Calculated properties

Compound & Symmetry & Method & Remark & Result \\
\hline
LaCu3P2 & C2/m & r²SCAN & - & permittivity at 633 nm (ε1) 9.9; permittivity at 633 nm (ε2) 17 \\
tungsten disilicide (001) (I4/mmm)/AlGaN$_2$ (010) (Pmc2$_1$) [wurtzite (10-10)] junction & - & r²SCAN+rVV10 & this method failed a lab check: work of separation & work of separation 3.11 J/m² \\